First-principles data

We ran r²SCAN+rVV10 on Ni3RuSb3 (Cc, monoclinic) and found that its unit cell volume is 905.5 Å³ and its number of atoms in the cell is 56.

When CdSnO2 (I4mm, tetragonal) is calculated with PBE+D3(BJ), the unit cell volume is 147.0 Å³ and the number of formula units Z is 2.

When cubic diamond (carbon) is calculated with GFN1-xTB (tight binding), the unit cell volume (8 atoms) is 44.53 Å³.

We ran DFT-r2SCAN on Rb2K2BeP2 (R3m) and found that its unit cell volume (hexagonal axes) is 720.0 Å³ and its number of atoms in the cell is 21.

We ran rev-vdW-DF2 on tantalum(II) oxide (R-3m, rhombohedral) and found that its unit cell volume (hexagonal axes, Z = 3) is 65.61 Å³.

When RbCuS2 (Cmcm) is calculated with DFT-r2SCAN, the unit cell volume (Z = 4) is 492.8 Å³.

When InAlS2 (Pnma, orthorhombic) is calculated with DFT (LDA), the unit cell volume is 351.9 Å³, the number of formula units Z is 4 and the volume per atom is 21.99 Å³.

When FeSbS4 (Cmmm, orthorhombic) is calculated with MACE-MPA-0 (machine-learned potential), the unit cell volume is 244.8 Å³ and the number of atoms in the cell is 12.

We ran optB86b-vdW+U on MnPd2O6 (P-31m, trigonal) and found that its unit cell volume (9 atoms) is 101.3 Å³ and its volume per atom is 11.26 Å³.

We ran DFT-PBEsol on GdAuSn (P6_3mc, hexagonal) and found that its unit cell volume (6 atoms) is 139.1 Å³.

We ran DFT-r2SCAN on BaSr8CaBe4Ti2N12 (P4/nmm, tetragonal) and found that its unit cell volume (56 atoms) is 928.5 Å³.

We ran Stillinger-Weber (force field) on CdZnSe2 (R3m, rhombohedral) and found that its unit cell volume (hexagonal axes) is 300.9 Å³ and its number of formula units Z is 3.

When Ti6SiSn2 (P-62m, hexagonal) is calculated with DFT-PBEsol, the unit cell volume (9 atoms) is 157.0 Å³.

When Cd2LaTaN4 (I-4m2, tetragonal) is calculated with DFT-PBE, the unit cell volume is 232.0 Å³, the number of formula units Z is 2 and the volume per atom is 14.50 Å³.

When ZnSe (Cm) is calculated with WC, the unit cell volume (12 atoms) is 275.6 Å³.

We ran DFT-r2SCAN on CaLa3Au4 (I4/mmm, tetragonal) and found that its unit cell volume is 417.4 Å³ and its number of formula units Z is 2.